Computed values

K2AgSbCl8 (space group P-1) by r2SCAN+rVV10 -> computed smallest direct gap including spin–orbit coupling (SOC) 1.13 eV